With r²SCAN, we obtain for Ag2MgPd6 (space group P42/mnm) a hull distance of 26 meV per atom, an E_coh per atom of 3.79 eV atom⁻¹, a total DOS at the Fermi energy of 0.68 per eV per atom, a band-structure Sommerfeld coefficient γ_band of 14.40 mJ/(mol K²) and a theoretical density of 10.46 g/cc.
With r²SCAN, we obtain for Ca2Ag5Zn4 (space group Fmmm) a hull distance of 58 meV per atom, an E_coh per atom of 2.39 eV atom⁻¹, a total DOS at the Fermi energy of 0.40 per eV per atom, a band-structure Sommerfeld coefficient γ_band of 10.4 mJ/(mol K²) and a theoretical density of 6.58 g/cc.
With r²SCAN, we obtain for AgNiPd14 (space group Amm2) a hull distance of 33 meV per atom, an E_coh per atom of 4.04 eV atom⁻¹, a total DOS at the Fermi energy of 1.03 per eV per atom, a band-structure Sommerfeld coefficient γ_band of 38.7 mJ/(mol K²) and a theoretical density of 11.52 g/cc.
Calculations on SiTaTc (space group P-62m) with r²SCAN yield a hull distance of 0.0 meV per atom, an E_coh per atom of 6.95 eV atom⁻¹, a total DOS at the Fermi energy of 0.68 per eV per atom, a band-structure Sommerfeld coefficient γ_band of 4.80 mJ/(mol K²), a theoretical density of 11.62 g/cc and a heat of formation with spin-orbit effects included of -0.655 eV atom⁻¹.
Calculations on Ba2BiCu2S5 (space group C2/m) with r²SCAN yield a hull distance of 5 meV per atom, an E_coh per atom of 4.09 eV atom⁻¹, a total DOS at the Fermi energy of 0.45 per eV per atom, a band-structure Sommerfeld coefficient γ_band of 10.6 mJ/(mol K²), a theoretical density of 5.41 g/cc and a heat of formation with spin-orbit effects included of -1.163 eV atom⁻¹.
With r²SCAN, we obtain for AgNb3S6 (space group P63/mcm) a hull distance of 0.0 meV per atom, an E_coh per atom of 5.11 eV atom⁻¹, a total DOS at the Fermi energy of 0.59 per eV per atom, a band-structure Sommerfeld coefficient γ_band of 13.8 mJ/(mol K²) and a theoretical density of 4.83 g/cc.
With r²SCAN+rVV10, we obtain for PuBr5Cl (space group Cm) a hull distance of 130 meV per atom, an E_coh per atom of 2.88 eV atom⁻¹, a total DOS at the Fermi energy of 0.22 per eV per atom, a band-structure Sommerfeld coefficient γ_band of 3.57 mJ/(mol K²), a theoretical density of 4.76 g/cc and a heat of formation with spin-orbit effects included of -1.128 eV atom⁻¹.
Calculations on B2Mo2Ru (space group Pnnm) with r²SCAN yield a hull distance of 15 meV per atom, an E_coh per atom of 6.39 eV atom⁻¹, a total DOS at the Fermi energy of 0.64 per eV per atom, a band-structure Sommerfeld coefficient γ_band of 7.55 mJ/(mol K²) and a theoretical density of 9.49 g/cc.